Crystal, Space group, Case, Method, Result
LaNi₇O₁₂, Im3̄, external pressure of 6 GPa, PBEsol, computed E_g 0.00 eV
PdAg₃, P6₃/mmc, -, r²SCAN, volume per atom 16.7 A^3/atom
ZrTc2, P63/mmc, -, r²SCAN, elastic stiffness C11 273 GPa; elastic stiffness C12 223 GPa; elastic stiffness C13 189 GPa; elastic stiffness C33 303 GPa; elastic stiffness C44 35.0 GPa
I-42d CuInSe2(101) on P63/m Si3N4(11-20), -, -, r2SCAN+rVV10, W_sep 1.72 J m-2; smallest cross-interface atomic separation 2.18 Å; potential step due to the interface dipole -2.45 eV